Computed values

crystal	symmetry	method	result
CuIn₃Al₈Sb₁₂	P1	r2SCAN+rVV10	volume of the conventional unit cell (Z = 1) 719.8 Å³; volume per atom 29.99 Å³
PuNi₄Cd	F-43m	r²SCAN	cell volume V (24 atoms) 343.0 Å³
MnTcCl₅	C2/m	r2SCAN+U+rVV10	unit cell volume 650.2 Å³; number of atoms in the cell 28
CdZnO₂	R3m	PET-OMat-S (machine-learned potential)	unit cell volume (hexagonal axes) 175.2 Å³; number of formula units Z 3
CaRu2Si	R-3m	r²SCAN	conventional cell volume (hexagonal axes) 604.1 Å³; number of formula units Z 9
CuMnO₂	P-1	vdW-DF-cx	cell volume V 44.71 Å³; number of atoms in the cell 4; volume per atom 11.18 Å³
Zn₂SSe	P3m1	PBE+D3	unit cell volume (4 atoms) 84.91 Å³
rock-salt TaC	Fm-3m	GGA-PBE	unit cell volume (Z = 4) 89.84 Å³
LuPtBi	P4₂/mmc	SevenNet-0 (machine-learned potential)	unit-cell volume (Z = 2) 151.2 Å³; volume per atom 25.20 Å³
Hf(AsO₄)Cl	P4/nmm	r²SCAN	volume of the unit cell (14 atoms) 234.2 Å³
CuPt	P4/mmm	GGA-PBEsol	volume of the conventional unit cell 26.53 Å³; number of formula units Z 1
MgCdTe2	R3m	PET-OMat-S (machine-learned potential)	cell volume V (hexagonal axes) 425.1 Å³; number of atoms in the cell 12; volume per atom 35.42 Å³